Calculated properties

Crystal; Symmetry; System; Functional; Remark; Result
Pt5Tm; Cmmm; -; r2SCAN; -; "theoretical density 19.42 g/cm^3; E_hull (compound itself excluded from the hull) 21 meV per atom; density of states at the Fermi level 0.96 per eV per atom"
Hg2Cd3S4Se; R3m; -; HSE06; -; E_form -0.6 eV atom⁻¹
Li2SnN2; P-3m1; -; HSE06; -; calculated energy band gap 3.2 eV
ZnMg4O5; C2/m; -; AFQMC on cohesion (with the RPA's size correction); -; "atomisation energy per atom calculated with AFQMC 4.883 eV atom⁻¹; relative correlation contribution to the cohesive energy 32 %"
TiBaGe3O9; P-6c2; -; r2SCAN; -; "single-crystal elastic constant C11 159 GPa; single-crystal elastic constant C12 60.3 GPa; single-crystal elastic constant C13 79.6 GPa; single-crystal elastic constant C33 203 GPa; single-crystal elastic constant C44 43.9 GPa"
PdFe2Cl6; C2/c; -; r2SCAN+U+rVV10; -; "distance to the convex hull 103 meV per atom; theoretical density 3.34 g/cm^3"
Bi4As2TeSe3; Cm; -; MACE-MPA-0 (machine-learned potential); -; incompressibility 24 GPa
InRh2La2; P4/mbm; -; r2SCAN; -; "L* 79; CIE 1976 a* coordinate 0.00; colour coordinate b* 3; chroma C* 3"
CaNaRb2F6; Fm-3m; -; r2SCAN; -; F local moment 0.17 Bohr magnetons
Cr3C2; Pnma; (100) surface, ending in Cr over C; r2SCAN; -; sphere-integrated magnetisation of the outermost chromium atoms 2.64 Bohr magnetons
Ir5Ca2B4; Fmmm; neutral Ir vacancy (site 3 of 3), 44-site supercell; r2SCAN+SOC; -; density of states N(E) averaged over approximately EF ± 0.4 eV 0.308 states/eV per atom
Al5Mg7Sr; Cm; neutral Mg vacancy (next to 5 Al, 5 Mg and 2 Sr), relative to the pure elements, supercell of 26 atoms; optPBE-vdW; doubtful: it includes the strain energy of another functional's geometry; energy of formation 0.7 eV
Sr2PO4Cl; Pbcm; -; HSE06; -; "calculated Eg (direct) 6.90 eV; calculated electronic band gap Eg with SOC included 6.78 eV"
LaWB4; Pbam; -; r2SCAN; -; "distance to the convex hull 34 meV per atom; cohesive energy of the solid 6.60 eV atom⁻¹; theoretical density 8.74 g/cm^3; formation enthalpy with spin-orbit coupling -0.479 eV atom⁻¹"
ZnInGaTe4; I-4; holes; r2SCAN+SOC; -; "Seebeck coefficient S at T = 300 K and doping concentration 1e+18 cm⁻³ 403 μV K⁻¹; Seebeck coefficient S at T = 300 K and doping concentration 1e+19 cm⁻³ 232 μV K⁻¹; Seebeck coefficient S at T = 300 K and doping concentration 1e+20 cm⁻³ 119 μV K⁻¹; Seebeck coefficient S at T = 300 K and doping concentration 1e+21 cm⁻³ 38 μV K⁻¹"
CrMgLa2O6; P-1; -; r2SCAN+U; -; "AFM–PM transition temperature TN 12 K; T_MFA 15 K; paramagnetic Curie temperature θp -10 K; magnon band width 4.6 meV; speed of the fastest magnons 2.2 km s⁻¹; smallest spin wave velocity 1.2 km s⁻¹"